First-principles data

Within HSE06, trigonal O1 Ti6 [P-31m] (-1% axial strain in the [11-20] direction) is found to have a lowest optical phonon at the zone centre (negative if imaginary) of 174.1 cm⁻¹.
Within MACE-MPA-0 (machine-learned potential), corundum-type diindium trisulfide (-3% (11-20) biaxial strain, out-of-plane dimension fixed) is found to have a lowest optical phonon at the zone centre (negative if imaginary) of 62.34 cm⁻¹.
monoclinic C<sub>8</sub>H<sub>8</sub>BrNO<sub>2</sub> [P2<sub>1</sub>] was studied in r2SCAN+D3(BJ), where its lowest optical phonon at the zone centre (negative if imaginary) equals 26.20 cm⁻¹.
Within r2SCAN, tetragonal As2 Ge1 Sn1 [I-42d] (remark: doubtful: it relaxed to a cell whose proportions differ from the given one's by over 8%) is found to have a lowest optical phonon at the zone centre (negative if imaginary) of 51.08 cm⁻¹.
RhPtZnIn [Pmmm] was studied in PET-MAD-S 1.6 (machine-learned potential), where its lowest optical phonon at the zone centre (negative if imaginary) equals 85.88 cm⁻¹.
rhombohedral Ca1 N2 Zr1 [R-3m] (at a pressure of 8 GPa) was studied in r2SCAN, where its lowest optical phonon at the zone centre (negative if imaginary) equals 159.4 cm⁻¹.
YLuV2O8 [I-4] was studied in HSE06, where its lowest optical phonon at the zone centre (negative if imaginary) equals 125.4 cm⁻¹.
trigonal mercury monoxide [P3<sub>2</sub>21] (+0.8% axial strain in the [0001] direction) was studied in HSE06+D3, where its lowest optical phonon at the zone centre (negative if imaginary) equals 34.39 cm⁻¹.
tetragonal Al2 As2 Ga1 Sb1 [I-4m2] (at a pressure of 6 GPa) was studied in PBEsol, where its lowest optical phonon at the zone centre (negative if imaginary) equals 51.74 cm⁻¹, its mean lattice thermal conductivity at 300 K equals 19.07 W/(m K), its lattice thermal conductivity across the c axis at 300 K equals 21.55 W/(m K) and its mean lattice thermal conductivity at 300 K with a single isotope of each element equals 19.29 W/(m K).
Within r2SCAN, rhombohedral Mg1 Se3 Ti1 [R-3] is found to have a lowest optical phonon at the zone centre (negative if imaginary) of 66.11 cm⁻¹.
orthorhombic Hg1 Te3 Zn2 [Imm2] was studied in PET-OMAD-S+D3(BJ) (machine-learned potential), where its lowest optical phonon at the zone centre (negative if imaginary) equals 26.51 cm⁻¹.
Within HISS, rhombohedral Au1 Cd1 Ni1 Sr1 [R3m] is found to have a lowest optical phonon at the zone centre (negative if imaginary) of 68.96 cm⁻¹.
hexagonal O3 Pd1 Sr1 [P6<sub>3</sub>22] was studied in PBEsol, where its lowest optical phonon at the zone centre (negative if imaginary) equals 43.15 cm⁻¹, its mean electronic relative permittivity equals 5.147, its long-wavelength refractive index (mean over directions) equals 2.269 and its birefringence (extraordinary less ordinary index) equals 0.694.
tetragonal C1 N3 Nb1 Ti3 [P4/mmm] was studied in HSE06, where its lowest optical phonon at the zone centre (negative if imaginary) equals 229.5 cm⁻¹.
Within rVV10, tetragonal tetrachlorogermane [I-42m] is found to have a lowest optical phonon at the zone centre (negative if imaginary) of 63.18 cm⁻¹.
rhombohedral Al3 As5 In2 [R3m] was studied in PET-OMat-S (machine-learned potential), where its lowest optical phonon at the zone centre (negative if imaginary) equals 35.00 cm⁻¹, its mean lattice thermal conductivity at 300 K equals 17.59 W/(m K), its lattice thermal conductivity across the c axis at 300 K equals 20.96 W/(m K), its lattice thermal conductivity along the c axis at 300 K equals 10.86 W/(m K) and its mean lattice thermal conductivity at 300 K with a single isotope of each element equals 17.61 W/(m K).
Within HSE06, orthorhombic Cu1 Mg1 O2 [Cmme] (+3% [010] uniaxial strain, lateral dimensions fixed) is found to have a lowest optical phonon at the zone centre (negative if imaginary) of -274.1 cm⁻¹.
tetragonal Al4 Ir5 Mo2 Ru1 [I4/mmm] was studied in PBEsol, where its lowest optical phonon at the zone centre (negative if imaginary) equals 103.1 cm⁻¹.
Within PET-OMat-S (machine-learned potential), tetragonal Ag1 Au2 Sn1 [P4/mmm] is found to have a lowest optical phonon at the zone centre (negative if imaginary) of 54.39 cm⁻¹.
trigonal Ag5 Cu1 [P-3m1] was studied in EAM (force field), where its lowest optical phonon at the zone centre (negative if imaginary) equals 37.24 cm⁻¹.
Within SevenNet-0 (machine-learned potential), MgO2 [Pa-3] (-4.5% biaxial strain in the (001) plane) is found to have a lowest optical phonon at the zone centre (negative if imaginary) of 143.6 cm⁻¹.
Within r2SCAN, triclinic Ge4 P4 Ru1 [P1] (+3% biaxial strain parallel to (001)) is found to have a lowest optical phonon at the zone centre (negative if imaginary) of 135.6 cm⁻¹.
monoclinic Ag1 Cu1 In2 S2 Te2 [C2] was studied in r2SCAN, where its lowest optical phonon at the zone centre (negative if imaginary) equals 36.66 cm⁻¹.
Within PBEsol, tetragonal Ga4 N5 Sc1 [I-4m2] is found to have a lowest optical phonon at the zone centre (negative if imaginary) of 101.3 cm⁻¹.
In4P3As [R-3m] was studied in HSE12s, where its lowest optical phonon at the zone centre (negative if imaginary) equals 50.65 cm⁻¹.
tetragonal Ge1 S1 Sc1 [P4/nmm] was studied in r2SCAN, where its lowest optical phonon at the zone centre (negative if imaginary) equals 67.36 cm⁻¹.
triclinic Br5 N2 P1 [P1] was studied in rVV10, where its lowest optical phonon at the zone centre (negative if imaginary) equals 42.05 cm⁻¹.
cubic Co3 Si1 [Pm-3m] was studied in HSE06, where its lowest optical phonon at the zone centre (negative if imaginary) equals 188.9 cm⁻¹.
rhombohedral Hg1 Mg1 S2 [R-3m] was studied in r2SCAN+D3(BJ), where its lowest optical phonon at the zone centre (negative if imaginary) equals 83.13 cm⁻¹, its mean electronic relative permittivity equals 5.440, its long-wavelength refractive index (mean over directions) equals 2.332 and its birefringence (extraordinary less ordinary index) equals 0.829.
BeO [Pm-3n] (at 15 GPa) was studied in PBEsol, where its lowest optical phonon at the zone centre (negative if imaginary) equals 301.2 cm⁻¹, its mean lattice thermal conductivity at 300 K equals 72.19 W/(m K) and its mean lattice thermal conductivity at 300 K with a single isotope of each element equals 72.38 W/(m K). Measurements on BeO (P63mc) at ambient pressure find a thermal conductivity of 250 W/(m K) (substrate).
Within HSE06, trigonal Ba1 Bi2 Ca2 [P-3m1] is found to have a lowest optical phonon at the zone centre (negative if imaginary) of 55.56 cm⁻¹.
tetragonal Ga3 Ir1 La1 [I4mm] was studied in MACE-MPA-0 (machine-learned potential), where its lowest optical phonon at the zone centre (negative if imaginary) equals 67.03 cm⁻¹.